First-principles data

When RhSbO₄ (space group I4₁md) is calculated with r²SCANh, the magnetic moment is 0.0 μB per atom.
We ran r2SCAN on Y₄TeSeS₂ (space group P2/m) and found that its absorption of a small sphere in water (400 to 700 nm) is 36 μm²/μm³ and its absorption of a small sphere in water (700 to 1350 nm) is 7.1 μm²/μm³.
When Ba3CrU2O9 (space group Cm) is calculated with r²SCAN+U, the electrons per atom (filled shells, Ba 5p) is 5.9, the band centre from the valence band top (filled shells, Ba 5p) is -13.76 eV, the electrons per atom (filled shells, Cr 3d) is 4.0, the band centre from the valence band top (filled shells, Cr 3d) is -3.72 eV, the electrons per atom (filled shells, U 6d) is 1.6 and the band centre from the valence band top (filled shells, U 6d) is -5.44 eV.
When the (010) surface plane of CdSbP (space group C2) is calculated with r²SCAN+rVV10, the surface energy is 0.6 J/m².
We ran r²SCAN+rVV10 with dielectric-dependent hybrid r²SCAN band edges on a cubic InAs(110)/cubic InP(110) heterostructure and found that its valence offset (film less substrate) is 0.48 eV.
When C13H13NO4 (space group C2) is calculated with r²SCAN+rVV10, the volume is 10 Å³ per atom.
When IrSbS (space group Pca21) (at 600 K) is calculated with r2SCAN, the cubic forces at classical thermal displacements percent of harmonic is 16, the four phonon percent of heat carrying phonons scattering is 6 and the tunnelling percent of conductivity is 1.
We ran r²SCAN+rVV10 on USe₂Br₂ (space group C2/m) and found that its electron mass within layers is 15 m_e, its electron density of states mass is 8.7 m_e, its effective density of conduction states at 300 K is 6.5e+20 per cm³, its distance to the next conduction band of its spin is 0.00 eV, its hole density of states mass is 25 m_e and its effective density of valence states at 300 K is 3.1e+21 per cm³.
When C₇H₁₁Cl₄N₂Sb (space group C2/c) is calculated with r²SCAN + SOC, the valence spin splitting is 0.00 meV, the valence spin splitting coefficient α is 0.00 eV Å, the conduction spin splitting is 0.00 meV and the conduction spin splitting coefficient α is 0.00 eV Å.
When palladium is calculated with r2SCAN, the plasma frequency is 7.51 eV, the rms Fermi velocity is 4.83 ×10⁵ m/s, the resistivity times mean free path is 5.35 ×10⁻¹⁶ Ω m² and the spin polarisation of current is -20 %. Measurements on it find a plasma energy of 6.5 eV (crystalline, Drude range up to 0.16 eV, damping 0.16 eV, optical).
When Na₃MnH₆ (space group R-3) is calculated with PBEsol (remark: without LO-TO splitting), the highest zone-center phonon is 1802 cm⁻¹.
When the (010) surface plane of Sr₂SnVO₆ (space group P2₁/c) (O-terminated, with O and Sr₂SnVO₂ beneath, from the bulk band edges) is calculated with HSE06, the surface electron affinity is 3.7 eV.
When the (001) surface plane of Y₄O₃N₂ (space group Cmcm) is calculated with r2SCAN, the surface ionization energy is 4.5 eV.
We ran r²SCAN+rVV10 on Cmcm SrSn(111) on Fm-3m ZrN(100) and found that its work of separation is 1.01 J/m², its shortest distance across is 2.83 Å and its contact potential is 1.24 eV.
When Li₃SbO₃ (space group I-43m) is calculated with r2SCAN, the bulk modulus is 59 GPa.
When Cd₂Sn₂HgTe₅ (space group P-1) is calculated with PBEsol, the calculated band gap is 0.0 eV.
We ran r²SCAN+rVV10 on HfGeSe4 (space group Cmc21) and found that its elastic constant (C44) is 16.4 GPa, its elastic constant (C55) is 28.3 GPa and its elastic constant (C66) is 16.7 GPa.
We ran r²SCAN+rVV10 on RbTmGeTe₃ (space group P2₁/m) and found that its distance to the next valence band is 0.00 eV.
When Sc3CoNi2 (space group P4/mmm) is calculated with r2SCAN, the calculated band gap is 0.0 eV.
We ran r²SCAN+U on Bi4Al7CrO18 (space group P2) and found that its shear modulus is 75.4 GPa, its Young's modulus is 187 GPa, its Poisson ratio is 0.24, its density is 6.24 g/cm³, its hydrostatic bulk modulus is 119 GPa and its universal anisotropy index is 0.33.
We ran r²SCAN+rVV10 on the orthorhombic FeP₂(010)/orthorhombic Na₂PtO₂(011) interface and found that its work of separation is 0.68 J/m², its shortest distance across is 2.85 Å and its interface dipole is 2.81 eV.
We ran r2SCAN on BaAm₂Si₂S₈ (space group Cc) and found that its calculated least direct gap is 0.21 eV and its calculated band gap with spin-orbit coupling is 0.17 eV.
When CsRbMn₂Cl₆ (space group P6₃/mmc) is calculated with r²SCAN+U+rVV10, the electrons per atom (filled shells, Cs 5p) is 6.0, the band centre from the valence band top (filled shells, Cs 5p) is -6.54 eV, the electrons per atom (filled shells, Rb 4p) is 6.0, the band centre from the valence band top (filled shells, Rb 4p) is -9.26 eV, the electrons per atom (filled shells, Mn 3d) is 5.2 and the band centre from the valence band top (filled shells, Mn 3d) is -2.60 eV.
We ran r2SCAN on TiPd₂Zn (space group I4/mmm) and found that its interband ε2 (3 eV) is 17 and its interband ε2 (5 eV) is 7.8.
When the (01-12) surface plane of barium arsenate (space group R-3m) (O-terminated, with Ba beneath) is calculated with r2SCAN, the filled surface states above valence top is 0.67 eV, the empty surface states below conduction bottom is 0.17 eV and the tensile surface stress averaged over directions is 1.1 N/m.
When LaPdCuSn2 (space group P21/m) is calculated with PET-OMat-S (machine-learned potential), the formation energy is -0.7 eV per atom.
When Cs₄CePm₃S₈ (space group R-3m) is calculated with r²SCAN+rVV10 shifted to the HSE06 gap (remark: 4f levels left out), the calculated onset above band gap is 2.26 eV, the onset of direct absorption at 10 per μm is 5.14 eV, the direct absorption at 589 nm is 0.00 per μm and the efficiency of an ideal solar cell 0.5 μm thick by direct absorption is 2.9 %.
We ran anisotropic Eliashberg theory in r²SCAN on Sc₂WC₂ (space group C2/c) and found that its superconducting temperature by anisotropic Eliashberg theory in r2SCAN is 0.2 K.
When melt-quenched amorphous Ti₀.₉₂La₀.₀₈O₁.₉₆ is calculated with r²SCAN+rVV10 (remark: a learned potential made the glass), the density is 4.19 g/cm³.
We ran r²SCAN+rVV10 on C₃H₄Cl₂N₄O₄ (space group Cc) and found that its formation energy is -0.1 eV per atom.
When Ca(NH₃)(H₅BN)₂ (space group P2₁/c) is calculated with r²SCAN+rVV10, the nearest neighbours (N–H) is 1.01 Å, the nearest neighbours (B–H) is 1.22 Å and the nearest neighbours (Ca–H) is 2.31 Å.
We ran DD-r²SCANH+SOC on RbIF₂ (space group P6₃/mmc) and found that its calculated smallest direct gap is 5.535 eV.